{"compound": "YHf15N8", "space_group": "Imm2", "method": "DFT-r2SCAN", "volume of the conventional unit cell (48 atoms) [Å³]": 749.3, "volume per atom [Å³]": 15.61}
{"compound": "PbMgYTaO6", "space_group": "F-43m", "method": "rMS-RPBEl", "volume of the conventional unit cell (40 atoms) [Å³]": 507.7}
{"compound": "TiNb2C2", "space_group": "C2/c", "method": "r2SCAN+rVV10", "volume of the conventional unit cell [Å³]": 256.0, "number of atoms in the cell": 20, "volume per atom [Å³]": 12.80}
{"compound": "NiBeP", "space_group": "Pnma", "method": "DFT-r2SCAN", "volume of the conventional unit cell [Å³]": 139.6, "number of atoms in the cell": 12, "volume per atom [Å³]": 11.63}
{"compound": "HfTaTi2O8", "space_group": "Cmm2", "method": "MACE-MPA-0 (machine-learned potential)", "volume of the conventional unit cell (24 atoms) [Å³]": 278.6}
{"compound": "ordered MoAs0.5P0.5", "space_group": "P-6m2", "method": "DFT-r2SCAN", "volume of the conventional unit cell (4 atoms) [Å³]": 60.99}
{"compound": "SiC", "space_group": "Pnma", "method": "DFT-r2SCAN", "volume of the conventional unit cell (72 atoms) [Å³]": 750.2, "volume per atom [Å³]": 10.42}
{"compound": "BaLu2O4", "space_group": "Fd-3m", "method": "DFT-PBEsol", "volume of the conventional unit cell [Å³]": 921.5, "number of atoms in the cell": 56}
{"compound": "VIr2Ga", "space_group": "Fm-3m", "method": "rSCAN", "volume of the conventional unit cell (16 atoms) [Å³]": 224.5, "volume per atom [Å³]": 14.03}
{"compound": "Mg2AsO5", "space_group": "Pnnm", "method": "DFT-PBEsol", "volume of the conventional unit cell (32 atoms) [Å³]": 423.7, "volume per atom [Å³]": 13.24}
{"compound": "ordered CdS0.5Se0.5", "space_group": "R-3m", "method": "PBEsol+D3", "volume of the conventional unit cell (hexagonal axes) [Å³]": 249.6, "number of atoms in the cell": 12}
{"compound": "Fe3Se4", "space_group": "Fd-3m", "method": "DFT-PBEsol", "remark": "not the ground state", "volume of the conventional unit cell [Å³]": 940.1, "number of formula units Z": 8}
{"compound": "BiFeO3", "space_group": "R3m", "method": "DFT-PBE", "remark": "not the ground state", "volume of the conventional unit cell (hexagonal axes, Z = 3) [Å³]": 189.0}
{"compound": "Th3P4-type La3Te4", "method": "DFT-PBEsol", "volume of the conventional unit cell [Å³]": 863.9, "number of atoms in the cell": 28}
{"compound": "FeBC", "space_group": "P-6m2", "method": "DFT-PBE", "volume of the conventional unit cell [Å³]": 23.88, "number of formula units Z": 1}
{"compound": "GeIn2S2Te2", "space_group": "I-4m2", "method": "PET-OMat-S (machine-learned potential)", "volume of the conventional unit cell (14 atoms) [Å³]": 371.8, "volume per atom [Å³]": 26.56}
{"compound": "SnGeO4", "space_group": "P21/c", "method": "rigid-ion Morse (force field)", "volume of the conventional unit cell [Å³]": 127.4, "number of formula units Z": 2}
{"compound": "CsBe2Cl5", "space_group": "C2", "method": "DFT-HSE06", "volume of the conventional unit cell [Å³]": 432.0, "number of formula units Z": 2}
{"compound": "YFeSbO6", "space_group": "C2", "method": "DFT-r2SCAN", "volume of the conventional unit cell [Å³]": 221.6, "number of atoms in the cell": 18}
{"compound": "Co5S4", "space_group": "P-43m", "method": "DFT-r2SCAN", "volume of the conventional unit cell [Å³]": 142.6, "number of atoms in the cell": 9}
{"compound": "CrCo2Si", "space_group": "Fm-3m", "method": "MACE-MPA-0 (machine-learned potential)", "volume of the conventional unit cell (16 atoms) [Å³]": 179.4, "volume per atom [Å³]": 11.21}
{"compound": "Li9Sr2Cu19", "space_group": "P-3m1", "method": "r2SCAN+rVV10", "volume of the conventional unit cell [Å³]": 489.9, "number of atoms in the cell": 30, "volume per atom [Å³]": 16.33}
{"compound": "InHf3S6", "space_group": "P-31m", "method": "DFT-r2SCAN", "volume of the conventional unit cell (Z = 1) [Å³]": 265.7}
{"compound": "Zn2GeSiAs4", "space_group": "I-4", "method": "DFT-r2SCAN", "volume of the conventional unit cell [Å³]": 351.8, "number of formula units Z": 2}
{"compound": "LiPtGe", "space_group": "P63/mmc", "method": "DFT-r2SCAN", "volume of the conventional unit cell [Å³]": 88.56, "number of atoms in the cell": 6}
{"compound": "zinc blende GaP", "space_group": "F-43m", "method": "DFT-r2SCAN", "volume of the conventional unit cell [Å³]": 161.8, "number of formula units Z": 4}
{"compound": "Th2Pt4InSn", "space_group": "P-3m1", "method": "DFT-r2SCAN", "volume of the conventional unit cell (8 atoms) [Å³]": 172.5, "volume per atom [Å³]": 21.56}
{"compound": "TaWSe4", "space_group": "P-3m1", "method": "r2SCAN+D4", "volume of the conventional unit cell [Å³]": 258.6, "number of formula units Z": 2}
{"compound": "LiMgPdHg", "space_group": "F-43m", "method": "PET-OMat-S (machine-learned potential)", "volume of the conventional unit cell (Z = 4) [Å³]": 278.4, "volume per atom [Å³]": 17.40}
{"compound": "Nb3Ru5Cu4", "space_group": "Pmmm", "method": "DFT-PBEsol", "volume of the conventional unit cell (Z = 1) [Å³]": 163.7, "volume per atom [Å³]": 13.64}
{"compound": "Ti6IrZn", "space_group": "Amm2", "method": "DFT-r2SCAN", "volume of the conventional unit cell (Z = 2) [Å³]": 257.8}
{"compound": "rock salt SrTe", "space_group": "Fm-3m", "method": "DFT-PBEsol", "volume of the conventional unit cell [Å³]": 288.3, "number of formula units Z": 4, "volume per atom [Å³]": 36.04}